When LiTmSiO4 (Pnma, No. 62) is calculated with r²SCAN, the elastic stiffness C11 is 156 GPa, the elastic stiffness C12 is 70.7 GPa, the elastic stiffness C13 is 43.9 GPa, the elastic stiffness C22 is 206 GPa, the elastic stiffness C23 is 64.8 GPa and the elastic stiffness C33 is 179 GPa.

We ran r2SCAN+rVV10 on an As2Te3 (001) (C2/m)/SiS2 (010) (Ibam) junction and found that its work of separation is 0.20 J m⁻², its minimum interfacial distance is 3.37 Å and its interface dipole Δ is 0.12 eV.

We ran r²SCAN on Cu5Zn7 (C2/m) and found that its average net Bader charge per Cu atom is -0.14 e and its average net Bader charge per Zn atom is 0.10 e.

When Ti4Sn2N (Pbam, No. 55) is calculated with r²SCAN, the average net Bader charge per Ti atom is 1.14 e, the average net Bader charge per Sn atom is -1.25 e and the average net Bader charge per N atom is -2.05 e.

We ran HSE on LiMnF4 (I41md, No. 109) and found that its max. abs. magnetic moment per Mn atom (within atomic spheres) is 3.29 μ_B.

When scheelite-type CsTcO4 (I41/a, No. 88) is calculated with r²SCAN, the formation enthalpy is -1.85 eV atom⁻¹.

When SrZn6Ga2 (P4/mmm, No. 123) is calculated with r²SCAN, the bare intraband plasma frequency ħω_p is 6.48 eV, the minimum principal-axis bare plasma energy ħω_p,min is 6.32 eV, the energy of the lowest-lying plasmon is 12.37 eV, the plasmonic quality factor −ε1/ε2 at 633 nm is 0.06, the solar absorptance of an opaque sample is 31 % and the daylight transmittance of a 10 nm film is 12 %.

When Na3AsS4 (I-43m, No. 217) is calculated with r2SCAN+D4, the formation enthalpy is -0.97 eV atom⁻¹.

When Sr2IrPtSn4 (Amm2, No. 38) is calculated with HSE, the theoretical bandgap is 0.00 eV.

We ran r²SCAN on BaZn3O4 (P21, No. 4) and found that its V/N is 14.0 Å³ per atom.

We ran r²SCAN on Y2CO (R-3m, No. 166) and found that its elastic stiffness C11 is 286 GPa, its elastic stiffness C12 is 71.6 GPa, its elastic stiffness C13 is 69.1 GPa, its elastic stiffness C33 is 256 GPa, its elastic stiffness C44 is 92.7 GPa and its elastic stiffness C14 is -8.6 GPa.

We ran r²SCAN on BaPtAl (Pnma, No. 62) and found that its real part of the dielectric function at 633 nm is -5.4 and its Im(ε) at 633 nm is 14.

We ran a dielectric-dependent hybrid + SOC on the Sr0.5Ca0.5SnO3–Ba0.5Pb0.5HfO3 heterointerface, strained to PrScO3 (001) (remark: this method failed a lab check: barrier for electrons) and found that its electron barrier from Sr0.5Ca0.5SnO3 into Ba0.5Pb0.5HfO3 is 0.663 eV.

We ran HSE on B2SbAs (Cm, No. 8) (+3% uniaxial strain along [100], other dimensions held) and found that its ⟨dNN⟩ is 2.134 Å, its minimum distance from As to its nearest neighbors is 2.043 Å and its longest center-to-vertex distance in the As coordination polyhedron is 2.219 Å.

When Ba4SnBi4 (P42/nmc, No. 137) is calculated with r2SCAN+rVV10, the N_5d(EF) of Ba in states/(eV·Ba atom) is 0.050, the N_5s(EF) of Sn in states/(eV·Sn atom) is 0.025, the N_5p(EF) of Sn in states/(eV·Sn atom) is 0.008, the N_6s(EF) of Bi in states/(eV·Bi atom) is 0.001 and the N_6p(EF) of Bi in states/(eV·Bi atom) is 0.11.

When Mg4InSn4 (I4/m, No. 87) is calculated with r²SCAN, the interband ε2 at 0.5 eV is 161, the interband ε2 at 0.75 eV is 109, the interband ε2 at 1 eV is 71, the interband ε2 at 1.25 eV is 57, the interband ε2 at 1.5 eV is 38 and the interband ε2 at 2 eV is 19.

When Al2TeS4 (C2/m, No. 12) is calculated with rev-vdW-DF2, the lowest q = 0 optical phonon frequency ν_opt (minus sign if imaginary) is 65.03 cm⁻¹.

We ran r²SCAN on ZrTaSb (I4/mmm, No. 139) and found that its bulk modulus is 141 GPa.

We ran PET-MAD-S 1.6 (machine-learned potential) on W3TiRh2 (Fmm2, No. 42) and found that its lowest q = 0 optical phonon frequency ν_opt (minus sign if imaginary) is 79.83 cm⁻¹.

When Er6Mn23 (Fm-3m, No. 225) is calculated with r²SCAN, the bulk modulus is 70 GPa.

We ran r²SCAN on Ca6MgZn2 (Immm, No. 71) and found that its plasma frequency is 2.82 eV, its Fermi-surface rms average of vF is 3.23 ×10⁵ m/s, its ρ0λ product is 21.7 ×10⁻¹⁶ Ω m², its smallest intraband plasma frequency is 2.64 eV, its Drude plasma energy (maximum over directions) is 3.02 eV and its ρλ along the most favorable axis is 18.8 ×10⁻¹⁶ Ω m².

When PbGe4O9 (P321, No. 150) is calculated with r²SCAN, the occupation n_4p per Ge atom is 1.0, the centroid of the occupied Ge 4p PDOS (E_VBM = 0) is -4.03 eV, the occupation n_2p per O atom is 5.0 and the centroid of the occupied O 2p PDOS (E_VBM = 0) is -2.25 eV.

When electrons in the conduction band of stannite-type Cu2CdSnS4 is calculated with HSE06 + SOC, the thermopower S with 1e+18 carriers/cm³ at 900 K is -408 μV K⁻¹, the thermopower S with 1e+19 carriers/cm³ at 900 K is -221 μV K⁻¹ and the thermopower S with 1e+20 carriers/cm³ at 900 K is -86 μV K⁻¹.

We ran r2SCAN+rVV10 on Rb5CmO4 (Pmmn) and found that its average net Bader charge per Rb atom is 0.79 e, its average QTAIM charge on Cm is 1.82 e and its average net Bader charge per O atom is -1.44 e.